Calculated properties

Within DFT-r2SCAN, Ir substituting for Ge in Bi2Ge3O9 in P63/m (1 in 6) is found to have a net spin moment of the cell of 1 μB and a largest spin moment on one atom of 0.428 μB.
P substituting for V in VSe in P63/mmc (1 in 18) was studied in HSEsol (remark: not the ground state), where its net spin moment of the cell equals 50 μB and its largest spin moment on one atom equals 2.681 μB.
A neutral O-site vacancy (site 1 of 2) in MnSr2AsO6 in I4/m, no. 87 (40-atom supercell) was studied in DFT-r2SCAN, where its net spin moment of the cell equals 18 μB and its largest spin moment on one atom equals 3.871 μB.
Within DFT-PBEsol, a neutral O-site vacancy (site 2 of 3) in iron(II) sulphate (FeSO4) in Pmn21, no. 31 (24-atom supercell) (remark: not the ground state) is found to have a net spin moment of the cell of 16 μB and a largest spin moment on one atom of 3.487 μB.
Neutral Hg on the Li site in HgLi2Br4 in I-42m, no. 121 (35-atom supercell) was studied in PBEsol+SOC (remark: doubtful: the moment doesn't fit the electron count, so bands are partly filled on this k-mesh), where its net spin moment of the cell equals 0.751 μB, its largest spin moment on one atom equals 0.233 μB and its largest orbital moment on one atom, in size equals 0.002 μB.
A Fe atom occupying a Zn lattice site in zinc tungsten oxide (ZnWO4) in P2/c, no. 13 (substitution level 1/4) was studied in MS0, where its net spin moment of the cell equals 4 μB and its largest spin moment on one atom equals 3.645 μB.
Within PBEsol+U, a Hg atom occupying a Ga lattice site in GaMg2SbN4 in Pmn21, no. 31 (substitution level 1/4) is found to have a net spin moment of the cell of 0.999 μB and a largest spin moment on one atom of 0.276 μB.
Sb substituting for Pb in YCuPbS3 in Pnma (1 in 8) was studied in DFT-PBEsol, where its net spin moment of the cell equals 1 μB and its largest spin moment on one atom equals 0.333 μB.
A Ga atom occupying a Si lattice site in thortveitite-type indium pyrosilicate (substitution level 1/8) was studied in WC, where its net spin moment of the cell equals 1 μB and its largest spin moment on one atom equals 0.260 μB.
Within r2SCAN+D3(BJ), a Li atom occupying a Na lattice site in ordered K0.5Na0.5RuO3 in C2/c, no. 15 (doped with 16.7% lithium) (remark: not the ground state) is found to have a net spin moment of the cell of 12 μB and a largest spin moment on one atom of 0.477 μB.
A Mn atom occupying a Cu lattice site in Cu2BeSiTe4 in I-42m, no. 121 (substitution level 1/8) was studied in DFT-r2SCAN (remark: doubtful: the moment doesn't fit the electron count, so bands are partly filled on this k-mesh), where its net spin moment of the cell equals 4.497 μB and its largest spin moment on one atom equals 4.311 μB.
A Fe atom occupying an Al lattice site in monoclinic aluminum orthoniobate in C2/m, no. 12 (doped with 12.5% iron) was studied in DFT-PBEsol, where its net spin moment of the cell equals 5 μB and its largest spin moment on one atom equals 3.803 μB.
Within DFT-r2SCAN, a neutral P-site vacancy (site 5 of 5) in Ba2P7Br in P21/m, no. 11 (40-atom supercell) is found to have a net spin moment of the cell of 1 μB and a largest spin moment on one atom of 0.178 μB.
A P atom occupying an O lattice site (4-fold site) in CrRbS2O8 in P-3, no. 147 (substitution level 1/24) was studied in DFT-PBEsol (remark: doubtful: the run may have ended in a false, metastable or unconverged electronic or spin state), where its net spin moment of the cell equals 10 μB.
Within AK13, a P atom occupying a S lattice site in MnAg2GeS4 in I-4, no. 82 (substitution level 1/16) is found to have a net spin moment of the cell of 1 μB and a largest spin moment on one atom of 4.435 μB.
A Pb atom occupying a Te lattice site (6-fold site) in Te4O9 in R-3, no. 148 (substitution level 1/8) was studied in rev-vdW-DF2 (remark: doubtful: the moment doesn't fit the electron count, so bands are partly filled on this k-mesh), where its net spin moment of the cell equals 0.669 μB and its largest spin moment on one atom equals 0.053 μB.